{"compound": "Hf3 Nb3 Pt2", "space_group": "Pmm2", "method": "r²SCAN+SOC", "unit-cell volume (8 atoms) [Å³]": 145.9, "volume per atom [Å³]": 18.24}
{"compound": "orthorhombic NiGe", "method": "MACE-MPA-0 (machine-learned potential)", "unit-cell volume (8 atoms) [Å³]": 109.7}
{"compound": "Ag1 Al1 Ba1 F6", "space_group": "P312", "method": "r2SCAN", "unit-cell volume (9 atoms) [Å³]": 145.5}
{"compound": "In3VO6", "space_group": "R-3", "method": "r²SCAN+U", "unit-cell volume (hexagonal axes) [Å³]": 744.0, "number of atoms in the cell": 60}
{"compound": "Eu1 Ge4 Ni9", "space_group": "I4/mcm", "method": "PBE+U", "unit-cell volume [Å³]": 750.4, "number of atoms in the cell": 56}
{"compound": "Br3 Cl5 Zr2", "space_group": "P1", "method": "PBE+D3(BJ)", "unit-cell volume [Å³]": 295.9, "number of formula units Z": 1}
{"compound": "Ga2 Sn1 Te1", "space_group": "I-42d", "method": "PET-OMat-S (machine-learned potential)", "unit-cell volume (16 atoms) [Å³]": 502.9}
{"compound": "Cd4 Pb1 S8 Sn3", "space_group": "Pmm2", "method": "r2SCAN", "unit-cell volume (16 atoms) [Å³]": 364.3}
{"compound": "Cu1 Fe5", "space_group": "Cmmm", "method": "r2SCAN", "unit-cell volume (Z = 2) [Å³]": 141.1, "volume per atom [Å³]": 11.76}
{"compound": "B2 Mn1 O6 Zr1", "space_group": "R-3", "method": "r²SCAN+U", "unit-cell volume (hexagonal axes, 30 atoms) [Å³]": 312.6}
{"compound": "Nb1 O4 Sr2", "space_group": "I4/mmm", "method": "PBEsol", "unit-cell volume [Å³]": 200.7, "number of formula units Z": 2, "volume per atom [Å³]": 14.34}
{"compound": "Co2 Ge3 Mo1", "space_group": "Pmc21", "method": "PBE", "unit-cell volume [Å³]": 171.0, "number of formula units Z": 2}
{"compound": "Sr2PdIn2", "space_group": "C2/m", "method": "r2SCAN", "unit-cell volume [Å³]": 596.0, "number of formula units Z": 4}
{"compound": "BPTeSe3", "space_group": "P1", "method": "r²SCAN+rVV10", "unit-cell volume [Å³]": 1724, "number of atoms in the cell": 72}
{"compound": "Ga4 Sb2 Sn1 Te1", "space_group": "Fmm2", "method": "PBEsol", "unit-cell volume (96 atoms) [Å³]": 2792}
{"compound": "face-centered cubic Pt", "method": "r2SCAN", "unit-cell volume [Å³]": 61.18, "number of atoms in the cell": 4}
{"compound": "Al3 Co2 Ni1", "space_group": "P-3m1", "method": "EAM (force field)", "unit-cell volume (6 atoms) [Å³]": 78.85}
{"compound": "MgV2B6", "space_group": "P6/mmm", "method": "r2SCAN", "unit-cell volume [Å³]": 73.51, "number of formula units Z": 1}
{"compound": "La1 Mo1 O6 Tl1 Zn1", "space_group": "F-43m", "method": "PBE", "unit-cell volume (Z = 4) [Å³]": 520.0}
{"compound": "P1 Sc2 Te2", "space_group": "R-3m", "method": "rVV10", "unit-cell volume (hexagonal axes) [Å³]": 387.3, "number of formula units Z": 3}
{"compound": "Ag3 Ba2 O6 Y1", "space_group": "P4/mmm", "method": "r²SCAN-L", "unit-cell volume (Z = 1) [Å³]": 206.1}
{"compound": "BeZnS2", "space_group": "P-4m2", "method": "PBE", "unit-cell volume [Å³]": 68.76, "number of formula units Z": 1}
{"compound": "Ti6O2N", "space_group": "P-31m", "method": "r2SCAN", "unit-cell volume (9 atoms) [Å³]": 108.9}
{"compound": "As2 P1 S6", "space_group": "P-31m", "method": "PBEsol+D3(BJ)", "unit-cell volume [Å³]": 165.0, "number of atoms in the cell": 9, "volume per atom [Å³]": 18.33}
{"compound": "B1 N3 Zr4", "space_group": "Pm-3m", "method": "r2SCAN", "unit-cell volume [Å³]": 101.0, "number of atoms in the cell": 8}
{"compound": "RuCu5Al", "space_group": "R3m", "method": "HSE06", "unit-cell volume (hexagonal axes, 21 atoms) [Å³]": 266.0}
{"compound": "Ba2 Hf1 Li2 O8 Sc2 Sr2 Te2", "space_group": "I4/mmm", "method": "r2SCAN", "unit-cell volume [Å³]": 653.2, "number of atoms in the cell": 38}
{"compound": "paraelectric LiNbO3", "method": "LDA", "unit-cell volume (hexagonal axes, Z = 6) [Å³]": 308.9, "volume per atom [Å³]": 10.30}
{"compound": "O2 Sc2 Se1", "space_group": "P-3m1", "method": "r²SCAN+rVV10", "unit-cell volume (5 atoms) [Å³]": 71.00}
{"compound": "Ca2 Ni1 Pd1 Zn1", "space_group": "Imm2", "method": "HSE06", "unit-cell volume [Å³]": 206.2, "number of formula units Z": 2, "volume per atom [Å³]": 20.62}
{"compound": "Fe7Co", "space_group": "Immm", "method": "PBEsol", "unit-cell volume [Å³]": 174.9, "number of formula units Z": 2}
{"compound": "Ag1 In1 Se2", "space_group": "R-3m", "method": "PBEsol", "unit-cell volume (hexagonal axes) [Å³]": 260.1, "number of formula units Z": 3}